DFT results

crystal & symmetry & functional & remark & result \\
\hline
TaPdTe5 & Cmcm & r2SCAN+rVV10 & - & unscreened Drude plasma frequency ħω_p 3.40 eV; lowest principal unscreened plasma frequency 0.89 eV; lowest bulk plasmon energy 17.92 eV; solar absorptance αs (opaque) 50 %; daylight transmission at 10 nm thickness 37 %; energy width ΔE of the hyperbolic window 0.33 eV \\
ordered Hf₀.₅Zr₀.₅AsS & Imm2 & r2SCAN & - & bulk modulus B0 110 GPa \\
ZnCoIrO6 & P-31c & r2SCAN+U & - & Zn 3d electron count per atom (filled states) 9.9; band center ε_3d − EF of occupied Zn states -4.97 eV; Co 3d electron count per atom (filled states) 7.1; band center ε_3d − EF of occupied Co states -2.65 eV; Ir 5d electron count per atom (filled states) 6.0; band center ε_5d − EF of occupied Ir states -5.26 eV \\
Fm-3m ZrB12(111) on R-3m Sr3P2O8(0001) & - & r2SCAN+rVV10 & this method failed a lab check: work of separation & work of separation 0.89 J/m2 \\